DFT results

At the a learned potential, quasi-harmonic to first order, at constant pressure, without any electrons' part, on a structure that the potential relaxed and DFT didn't level, SrCoGe3 (I4mm) shows a constant-pressure heat capacity at room temperature from a machine-learning potential of 121.0 J/(mol K).
According to DFT (r2SCAN), monoclinic TlSbF4 (#14) has an entropy of lattice vibrations at 50 K of 47.4 J/(mol K), an entropy of lattice vibrations at 100 K of 97.8 J/(mol K), an entropy of lattice vibrations at 200 K of 171.6 J/(mol K), an entropy of lattice vibrations at 298 K of 223.2 J/(mol K), an entropy of lattice vibrations at 600 K of 322.2 J/(mol K) and an entropy of lattice vibrations at 1000 K of 397.2 J/(mol K).